Simulation summary

With DFT-HSE06, we obtain for ZnMgSi₂Sb₃P [P1, triclinic] (+0.8% uniaxial strain along [001]) a longest Si–X distance (X = first-shell neighbor) of 2.600 Å and a ⟨ε⊥⟩ of -0.204 %.